With optB88-vdW, we obtain for IrMgSc₂ (space group Fm3̄m) a cell volume of 296.6 Å³, a number of formula units Z of 4 and a volume per atom of 18.54 Å³.